DFT results

SnAlPt2Sr (P4/nmm, tetragonal) | r²SCAN | volume of the conventional unit cell (Z = 2): 214.5 Å³ | volume per atom: 21.45 Å³
ZnMg4S4Te (Imm2, orthorhombic) | PET-MAD-S 1.6 (machine-learned potential) | volume of the conventional unit cell: 477.9 Å³ | number of formula units Z: 2
IrB (P63/mmc, hexagonal) | rSCAN | volume of the conventional unit cell (Z = 2): 41.96 Å³
AlCuAu2Te4 (C2, monoclinic) | r²SCAN | volume of the conventional unit cell: 457.6 Å³ | number of atoms in the cell: 16 | volume per atom: 28.60 Å³
CuW2 (Fmmm, orthorhombic) | GGA-PBEsol | volume of the conventional unit cell: 173.3 Å³ | number of atoms in the cell: 12
Al2LuYO6 (R32, rhombohedral) | SCAN | volume of the conventional unit cell (hexagonal axes, Z = 3): 295.8 Å³
LiMgCd3InO6 (Fdd2) | r²SCAN | volume of the conventional unit cell (Z = 8): 1126 Å³
AuNa6Br8 (I4/mmm, tetragonal) | r2SCAN+rVV10 | volume of the conventional unit cell: 802.5 Å³ | number of formula units Z: 2
ZnCdIn2Ga2Se4Te4 (C2) | HSE06 | volume of the conventional unit cell: 855.4 Å³ | number of atoms in the cell: 28 | volume per atom: 30.55 Å³
Al2GaAsSb2 (P3m1, trigonal) | PET-MAD-S 1.6 (machine-learned potential) | volume of the conventional unit cell: 162.3 Å³ | number of formula units Z: 1
RuCrAs (P-62m, hexagonal) | r²SCAN | volume of the conventional unit cell: 132.5 Å³ | number of atoms in the cell: 9 | volume per atom: 14.72 Å³
Cu2Ag2O3 (I41/amd, tetragonal) | GGA-PBEsol (remark: doubtful) | volume of the conventional unit cell (Z = 4): 365.0 Å³
NbLiTe2 (P63/mmc, hexagonal) | WC | volume of the conventional unit cell (8 atoms): 181.4 Å³
SnSc2S (R-3m, rhombohedral) | GGA-PBEsol | volume of the conventional unit cell (hexagonal axes, Z = 3): 241.2 Å³
Nb3CsO8 (Pnma, orthorhombic) | HSE06 | volume of the conventional unit cell (48 atoms): 813.6 Å³ | volume per atom: 16.95 Å³
Ti2S3Se (Pm) | rVV10 | volume of the conventional unit cell: 122.1 Å³ | number of formula units Z: 1 | volume per atom: 20.36 Å³
MgVGe (P4/nmm) | GGA-PBEsol | volume of the conventional unit cell (6 atoms): 98.27 Å³
Hg5H2ClF2 (C2/m, monoclinic) | r2SCAN+rVV10 | volume of the conventional unit cell (20 atoms): 452.6 Å³ | volume per atom: 22.63 Å³
Ge3As4 (Fd-3m, cubic) | rev-vdW-DF2 | volume of the conventional unit cell: 1291 Å³ | number of formula units Z: 8
Fe2SiB2 (P4/mbm, tetragonal) | r²SCAN | volume of the conventional unit cell (10 atoms): 84.80 Å³
CrCl2 (Pnnm, orthorhombic) | PET-OMat (a learned potential that was trained on PBE), at its own relaxed structure and not DFT's | volume of the conventional unit cell: 151.6 Å³ | number of atoms in the cell: 6
HfSeS (P-3m1, trigonal) | LDA | volume of the conventional unit cell (12 atoms): 263.0 Å³
KAgTe (P4/nmm) | r²SCAN | volume of the conventional unit cell: 183.6 Å³ | number of atoms in the cell: 6
ZrPbO3 (I4/m, tetragonal) | SevenNet-l3i5 (machine-learned potential) | volume of the conventional unit cell: 734.8 Å³ | number of formula units Z: 8